ordered Mg0.5Zn0.5O (P-6m2) (-3% (0001) biaxial strain) was studied in optB88-vdW, where its electron effective mass equals 0.25 m₀.

Within DFT (PBE), ordered Mg0.5Zn0.5Se (P3m1) is found to have an electron effective mass of 0.13 m₀.

Within mBJ, TiSi2C3 (P3m1) is found to have an electron effective mass of 0.65 m₀.

Ag3AuBr4 (P-42m) was studied in DFT (r2SCAN), where its electron effective mass equals 0.25 m₀.

Within r2SCAN+rVV10, perovskite BaZrS3 is found to have an electron effective mass of 0.40 m₀.

YGaN2 (I-42d) was studied in DFT (PBEsol) (remark: doubtful), where its electron effective mass equals 0.59 m₀.

CdTe was studied in DFT (r2SCAN), where its electron effective mass equals 0.09 m₀. Measurements on it find an electron mass of 0.1 m_e (zincblende, 300 K).

Within r2SCAN+rVV10, Cs2TlSbI6 (Fm-3m) is found to have an electron effective mass of 0.22 m₀.

zinc-blende AlAs (F-43m) (at 2 GPa) was studied in rVV10, where its electron effective mass equals 0.32 m₀. In experiments on AlAs (zincblende, F-43m) at ambient pressure, the electron mass is 0.35 m_e (X minimum).

HgCdAsBr (Pmma) was studied in r2SCAN+rVV10, where its electron effective mass equals 0.19 m₀.

ordered LiIn0.5Ga0.5Te2 (I-4) was studied in DFT (PBEsol), where its electron effective mass equals 0.21 m₀.

Within PBE+D3(BJ), ordered In0.5Ga0.5Se0.5Te0.5 (P3m1) is found to have an electron effective mass of 0.06 m₀.

Within DFT (PBEsol), cubic Rb2S (+0.8% (001) biaxial strain) is found to have an electron effective mass of 0.34 m₀.

GaAl2N3 (I4/mmm) (uniaxially strained by +2% along [100]) was studied in rev-vdW-DF2 (remark: doubtful), where its electron effective mass equals 0.36 m₀.

InAl2As2Sb (I-4m2) (cell parameters taken from GaAl2As2Sb) was studied in DFT (PBEsol), where its electron effective mass equals 0.14 m₀.

Within DFT (PBE), ordered AlP0.5As0.5 (P3m1) (-1.2% (11-20) biaxial strain) is found to have an electron effective mass of 0.33 m₀.